Computed values

GeCd2Zn5O8 (P3m1) was studied in GGA-PBEsol, where its volume of the unit cell (Z = 1) equals 211.5 Å³ and its volume per atom equals 13.22 Å³.
Within r2SCAN+U, tetragonal CsMoF3 (I4/mcm) is found to have a volume of the conventional unit cell (20 atoms) of 396.4 Å³.
perovskite SmScO3 was studied in RPBE, where its volume of the unit cell (20 atoms) equals 265.6 Å³ and its volume per atom equals 13.28 Å³.
Within HSE12s+SOC, trigonal ZrNiCuAl (P-3m1) is found to have a unit cell volume (Z = 2) of 119.4 Å³ and a volume per atom of 14.93 Å³.
tetragonal Ba4Zn3AgGe4 (I-42m) was studied in optB88-vdW, where its unit-cell volume equals 643.9 Å³, its number of atoms in the cell equals 24 and its volume per atom equals 26.83 Å³.
Within LDA, GeS2 (Pnnm) is found to have a conventional cell volume (Z = 2) of 118.6 Å³.
Within HISS, CaPd2SiAs (Fmm2) is found to have a volume of the conventional unit cell of 356.4 Å³ and a number of atoms in the cell of 20.
Within SevenNet-0 (machine-learned potential), tetragonal Ba2SbTaO6 (P4/mmm) is found to have a conventional cell volume (Z = 1) of 153.8 Å³ and a volume per atom of 15.38 Å³.
CsCl-type TaMo was studied in r2SCAN+rVV10, where its unit cell volume equals 32.98 Å³ and its number of atoms in the cell equals 2.
Within r²SCAN, MnFeO(PO4) (Pnma) is found to have a unit cell volume of 362.2 Å³ and a number of atoms in the cell of 32.
Within GGA-PBEsol, orthorhombic IrTe2 (Pnnm) is found to have a unit cell volume (Z = 2) of 143.1 Å³.
Within r²SCAN, tetragonal Zr2TiMo5N3 (P4/mmm) is found to have a unit-cell volume (Z = 1) of 146.7 Å³.
Within r²SCAN, hexagonal LuHf3Be4Ge3Si (P-6m2) is found to have a cell volume V (Z = 1) of 179.3 Å³.
MnIr2 (Cmcm) was studied in r²SCAN, where its cell volume equals 166.1 Å³ and its number of atoms in the cell equals 12.
Within r2SCAN+rVV10, rhombohedral Cs2Pd2Ag (R-3m) is found to have a conventional cell volume (hexagonal axes, Z = 3) of 602.8 Å³.
Within r2SCAN+rVV10, cubic WRh7 (Fm-3m) is found to have a volume of the unit cell (32 atoms) of 442.3 Å³.
Within r²SCAN, CaZnTl (P-6m2) is found to have a volume of the conventional unit cell (Z = 3) of 216.9 Å³ and a volume per atom of 24.10 Å³.
TiCoPt2 (P4/mmm) was studied in r²SCAN, where its conventional cell volume equals 56.12 Å³, its number of atoms in the cell equals 4 and its volume per atom equals 14.03 Å³.
Within PET-MAD-S 1.6 (machine-learned potential), tetragonal Hf4TiN4 (I4/m) is found to have a cell volume V of 223.8 Å³ and a number of formula units Z of 2.
Within HSE06, Pt (R-3m) is found to have a volume of the conventional unit cell (hexagonal axes, 9 atoms) of 137.1 Å³.
Within GGA-PBEsol, cubic Ti4SiC3 (Pm-3m) is found to have a unit cell volume of 91.02 Å³ and a number of formula units Z of 1.
SrCuSe2 (Cmcm) was studied in r²SCAN, where its unit-cell volume (16 atoms) equals 420.9 Å³.
scheelite ErVO4 was studied in MACE-MPA-0 (machine-learned potential), where its volume of the conventional unit cell (Z = 4) equals 290.0 Å³.
Within r²SCAN, monoclinic Cd2SnSe2Te (C2/m) is found to have a cell volume (Z = 2) of 313.1 Å³.